compound, symmetry, case, theory, remark, result
LaGaOSe2, Pca21, electrons, r2SCAN + spin-orbit coupling, -, Seebeck coefficient at 300 K (doping 1e+18 per cm³) -535 μV/K; Seebeck coefficient at 300 K (doping 1e+19 per cm³) -338 μV/K; Seebeck coefficient at 300 K (doping 1e+20 per cm³) -151 μV/K
BaInAsO, "Pmc2_1, #26", electrons as charge carriers, HSE06 + spin-orbit coupling, -, Seebeck coefficient at 300 K (doping 1e+18 per cm³) -344 μV/K; Seebeck coefficient at 300 K (doping 1e+19 per cm³) -161 μV/K; Seebeck coefficient at 300 K (doping 1e+20 per cm³) -48 μV/K
WH, P63/mmc, electrons, r2SCAN + spin-orbit coupling, "The undoped crystal's own electrons and holes change the coefficient by 10 μV/K or more up to 10²¹ per cm³ at 300 K, up to 10²¹ at 600 K and up to 10²¹ at 900 K, and the second set's often at heavier doping and lower temperature too. Those values, of which some even have their sign reversed, hang on the overlap, and on giving electrons and holes the same relaxation time. r2SCAN can close a real gap", Seebeck coefficient at 300 K (doping 1e+18 per cm³) 0 μV/K; Seebeck coefficient at 300 K (doping 1e+19 per cm³) 0 μV/K; Seebeck coefficient at 300 K (doping 1e+20 per cm³) 0 μV/K; Seebeck coefficient at 300 K (doping 1e+21 per cm³) -2 μV/K
BaSnSi3O9, P-6c2, holes, HSE06 + spin-orbit coupling, -, Seebeck coefficient at 300 K (doping 1e+18 per cm³) 701 μV/K; Seebeck coefficient at 300 K (doping 1e+19 per cm³) 502 μV/K; Seebeck coefficient at 300 K (doping 1e+20 per cm³) 304 μV/K; Seebeck coefficient at 300 K (doping 1e+21 per cm³) 112 μV/K
Bi2Sn2Se5, P-3m1, electrons, r2SCAN + spin-orbit coupling, "The undoped crystal's own electrons and holes change the coefficient by 10 μV/K or more up to 10¹⁹ per cm³ at 300 K, up to 10²⁰ at 600 K and up to 10²⁰ at 900 K, and the second set's often at heavier doping and lower temperature too. Those values, of which some even have their sign reversed, hang on the gap, and on giving electrons and holes the same relaxation time. r2SCAN usually makes a gap too narrow. HSE06 gives these bands a gap of 0.14 eV", Seebeck coefficient at 300 K (doping 1e+18 per cm³) 77 μV/K; Seebeck coefficient at 300 K (doping 1e+19 per cm³) -64 μV/K; Seebeck coefficient at 300 K (doping 1e+20 per cm³) -76 μV/K
strontium iridium phosphide (SrIrP), "P2_13, #198", valence-band holes, r2SCAN + spin-orbit coupling, "The undoped crystal's own electrons and holes change the coefficient by 10 μV/K or more up to 10²¹ per cm³ at 300 K, up to 10²¹ at 600 K and up to 10²¹ at 900 K, and the second set's often at heavier doping and lower temperature too. Those values hang on the overlap, and on giving electrons and holes the same relaxation time. r2SCAN can close a real gap. HSE06 gives these bands no gap", Seebeck coefficient at 300 K (doping 1e+18 per cm³) 3 μV/K; Seebeck coefficient at 300 K (doping 1e+19 per cm³) 3 μV/K; Seebeck coefficient at 300 K (doping 1e+20 per cm³) 3 μV/K; Seebeck coefficient at 300 K (doping 1e+21 per cm³) 2 μV/K
Sb3O4F, "P2_1/c, #14", electrons as charge carriers, HSE06 + spin-orbit coupling, -, Seebeck coefficient at 300 K (doping 1e+18 per cm³) -591 μV/K; Seebeck coefficient at 300 K (doping 1e+19 per cm³) -393 μV/K; Seebeck coefficient at 300 K (doping 1e+20 per cm³) -197 μV/K; Seebeck coefficient at 300 K (doping 1e+21 per cm³) -52 μV/K
monoclinic zirconia, "P2_1/c, #14", valence-band holes, r2SCAN + spin-orbit coupling, -, Seebeck coefficient at 300 K (doping 1e+18 per cm³) 687 μV/K; Seebeck coefficient at 300 K (doping 1e+19 per cm³) 489 μV/K; Seebeck coefficient at 300 K (doping 1e+20 per cm³) 293 μV/K; Seebeck coefficient at 300 K (doping 1e+21 per cm³) 106 μV/K
BaPt, P63/mmc, electrons, r2SCAN + spin-orbit coupling, "The undoped crystal's own electrons and holes change the coefficient by 10 μV/K or more up to 10²¹ per cm³ at 300 K, up to 10²¹ at 600 K and up to 10²¹ at 900 K, and the second set's often at heavier doping and lower temperature too. Those values hang on the overlap, and on giving electrons and holes the same relaxation time. HSE06 gives these bands no gap", Seebeck coefficient at 300 K (doping 1e+18 per cm³) -10 μV/K; Seebeck coefficient at 300 K (doping 1e+19 per cm³) -10 μV/K; Seebeck coefficient at 300 K (doping 1e+20 per cm³) -12 μV/K; Seebeck coefficient at 300 K (doping 1e+21 per cm³) -23 μV/K
1T-platinum diselenide, -, valence-band holes, r2SCAN + spin-orbit coupling, "The undoped crystal's own electrons and holes change the coefficient by 10 μV/K or more up to 10²⁰ per cm³ at 300 K, up to 10²⁰ at 600 K and up to 10²¹ at 900 K, and the second set's often at heavier doping and lower temperature too. Those values, of which some even have their sign reversed, hang on the overlap, and on giving electrons and holes the same relaxation time. r2SCAN can close a real gap. HSE06 gives these bands no gap", Seebeck coefficient at 300 K (doping 1e+18 per cm³) -56 μV/K; Seebeck coefficient at 300 K (doping 1e+19 per cm³) -52 μV/K; Seebeck coefficient at 300 K (doping 1e+20 per cm³) -12 μV/K; Seebeck coefficient at 300 K (doping 1e+21 per cm³) 29 μV/K
orthorhombic magnesium metasilicate perovskite, -, valence-band holes, r2SCAN + spin-orbit coupling, -, Seebeck coefficient at 300 K (doping 1e+18 per cm³) 694 μV/K; Seebeck coefficient at 300 K (doping 1e+19 per cm³) 496 μV/K; Seebeck coefficient at 300 K (doping 1e+20 per cm³) 304 μV/K; Seebeck coefficient at 300 K (doping 1e+21 per cm³) 146 μV/K
Sb2O3, Pccn, holes, HSE06 + spin-orbit coupling, -, Seebeck coefficient at 300 K (doping 1e+18 per cm³) 498 μV/K; Seebeck coefficient at 300 K (doping 1e+19 per cm³) 302 μV/K; Seebeck coefficient at 300 K (doping 1e+20 per cm³) 130 μV/K; Seebeck coefficient at 300 K (doping 1e+21 per cm³) 52 μV/K
SrTeS2, C2/c, electrons, HSE06 + spin-orbit coupling, -, Seebeck coefficient at 300 K (doping 1e+18 per cm³) -442 μV/K; Seebeck coefficient at 300 K (doping 1e+19 per cm³) -247 μV/K; Seebeck coefficient at 300 K (doping 1e+20 per cm³) -94 μV/K; Seebeck coefficient at 300 K (doping 1e+21 per cm³) -47 μV/K
AlB2-type zirconium diboride, -, valence-band holes, r2SCAN + spin-orbit coupling, "The undoped crystal's own electrons and holes change the coefficient by 10 μV/K or more up to 10²¹ per cm³ at 300 K, up to 10²¹ at 600 K and up to 10²¹ at 900 K, and the second set's often at heavier doping and lower temperature too. Those values, of which some even have their sign reversed, hang on the overlap, and on giving electrons and holes the same relaxation time. r2SCAN can close a real gap. HSE06 gives these bands no gap", Seebeck coefficient at 300 K (doping 1e+18 per cm³) -11 μV/K; Seebeck coefficient at 300 K (doping 1e+19 per cm³) -11 μV/K; Seebeck coefficient at 300 K (doping 1e+20 per cm³) -12 μV/K; Seebeck coefficient at 300 K (doping 1e+21 per cm³) -14 μV/K
Y3Ga5TiO14, P321, electrons, r2SCAN + spin-orbit coupling, -, Seebeck coefficient at 300 K (doping 1e+18 per cm³) -684 μV/K; Seebeck coefficient at 300 K (doping 1e+19 per cm³) -486 μV/K; Seebeck coefficient at 300 K (doping 1e+20 per cm³) -288 μV/K; Seebeck coefficient at 300 K (doping 1e+21 per cm³) -85 μV/K
LiBeBO3, "P-1, #2", valence-band holes, r2SCAN + spin-orbit coupling, "The holes are so heavy that they may hop rather than move in bands, which the calculation assumes", Seebeck coefficient at 300 K (doping 1e+18 per cm³) 787 μV/K; Seebeck coefficient at 300 K (doping 1e+19 per cm³) 588 μV/K; Seebeck coefficient at 300 K (doping 1e+20 per cm³) 390 μV/K; Seebeck coefficient at 300 K (doping 1e+21 per cm³) 196 μV/K
BaLaCuTeSe2, Cmcm, holes, HSE06 + spin-orbit coupling, -, Seebeck coefficient at 300 K (doping 1e+18 per cm³) 437 μV/K; Seebeck coefficient at 300 K (doping 1e+19 per cm³) 246 μV/K; Seebeck coefficient at 300 K (doping 1e+20 per cm³) 105 μV/K; Seebeck coefficient at 300 K (doping 1e+21 per cm³) 32 μV/K